DFT results

Within r2SCAN meta-GGA, RbNa2Cd2F7 in I4/mmm is found to have a principal EFG component V_zz at the Rb site of -1.47 ×10²¹ V/m², an EFG asymmetry (Rb) of 0.00, a magnitude of C_Q(Rb) of 4.74 MHz, a Rb NQR frequency ν_NQR (highest line) of 2.37 MHz, a principal EFG component V_zz at the Na site of 0.75 ×10²¹ V/m² and an EFG asymmetry (Na) of 0.00. Within r2SCAN meta-GGA, Nb2ZnIn in P4/mmm is found to have a principal EFG component V_zz at the Nb site of 5.32 ×10²¹ V/m², an EFG asymmetry (Nb) of 0.22, a magnitude of C_Q(Nb) of 41.2 MHz, a Nb NQR frequency ν_NQR (highest line) of 6.83 MHz, a principal EFG component V_zz at the Zn site of -6.41 ×10²¹ V/m² and an EFG asymmetry (Zn) of 0.00. AgGeO3 in Pmma was studied in r2SCAN+rVV10, where its principal EFG component V_zz at the Ag site equals 2.09 ×10²¹ V/m², its EFG asymmetry (Ag) equals 0.41, its principal EFG component V_zz at the Ge site equals 8.98 ×10²¹ V/m², its EFG asymmetry (Ge) equals 0.87, its magnitude of C_Q(Ge) equals 42.6 MHz and its Ge NQR frequency ν_NQR (highest line) equals 6.64 MHz. LuAuSi in P-6m2 was studied in r2SCAN meta-GGA, where its principal EFG component V_zz at the Si site equals 3.52 ×10²¹ V/m² and its EFG asymmetry (Si) equals 0.00.